DFT results

Ga₄AlP₅ in I-4m2, no. 119 was studied in PET-OMat-S (machine-learned potential), where its conventional cell volume equals 417.4 Å³ and its number of formula units Z equals 2.
MgZn₃S₂Te₂ in Amm2, no. 38 was studied in r2SCAN meta-GGA, where its unit-cell volume equals 396.1 Å³, its number of formula units Z equals 2 and its volume per atom equals 24.76 Å³.